Compound	Symmetry	Method	Remark	Magnetic moment [μB per formula unit]
Mn3Sn	Pm-3m	r²SCAN+rVV10	not the ground state	11.13
RbBC7	P-6m2	r2SCAN meta-GGA	-	0.00
PdCrO2	C2/m	WC	-	0.00
Ca2BiScO6	P21/c	r²SCAN+rVV10	-	0.00
CdTiTeO6	P6322	r2SCAN meta-GGA	-	0.00
palladium(IV) oxide	Pnnm	r²SCAN+rVV10	-	0.00
Ru5B2	C2/c	r2SCAN meta-GGA	-	0.00
Fe4Zr2Ge5	Ibam	GGA-PBE	another spin order may be lower	8.17
cubic mercury difluoride	-	r²SCAN+D4	-	0.00
MgTaRuIr	F-43m	r2SCAN meta-GGA	-	0.00
O3-sodium titanium disulfide	-	r2SCAN meta-GGA	-	0.00
BeCo4O5	I-4m2	r²SCAN+U	-	0.00
Fe10Al6B	P-31m	r2SCAN meta-GGA	-	23.21
zirconium orthogermanate	I41md	r2SCAN meta-GGA	-	0.00
Ir3WO8	Immm	TM	-	0.47
TiWC2	R3m	GGA-PBEsol	-	0.00
Cr4Co3IrC2	Cm	GGA-PBEsol	doubtful; another spin order may be lower	2.31
CsTiTeSe	Cc	GGA-PBEsol	another spin order may be lower	1.0
CaMg2(SO4)3	P63/m	r2SCAN meta-GGA	-	0.00
Fe3AlO6	Ima2	r2SCAN meta-GGA	-	0.00
PtSiO4	P21/c	r2SCAN meta-GGA	-	0.00
CdZnIn4Se4S4	P-4	r²SCAN+rVV10	-	0.00
Ge2S4F	C2	r²SCAN+rVV10	-	0.00
β-cuprous mercuric iodide	-	HSE06+D3	-	0.00